DFT results

Crystal  Symmetry  Functional  Calculated energy gap [eV]
HgMoF6  P63/mmc  PBEsol  0.7